{"formula": "Y4SnPSe2", "sg": "P2/m", "xc": "r²SCAN+rVV10", "average volume per atom [Å³ per atom]": 25.1}
{"formula": "InHg5Dy3", "sg": "P63/mcm", "xc": "DFT-r2SCAN", "calculated density [g/cm³]": 12.40, "decomposition energy ΔEd (compound minus competing phases) [meV per atom]": 4, "electronic density of states at the Fermi level N(EF) [per eV per atom]": 0.48}
{"formula": "IrTbGe2", "sg": "Immm", "case": "(100) slab, terminated by IrTbGe2 over IrTbGe2", "xc": "DFT-r2SCAN", "γ_surf [J m⁻²]": 1.54}
{"formula": "IrAgLiF6", "sg": "C2/c", "xc": "r²SCAN shifted to the HSE06 gap", "calculated E_onset − Eg [eV]": 0.09, "photon energy hν at the 10 per micron onset of direct absorption [eV]": 1.78, "absorption coefficient at 589 nm from direct transitions [per μm]": 24, "maximum theoretical PV efficiency for a 0.5-micrometer-thick absorber (direct absorption only) [%]": 26.4}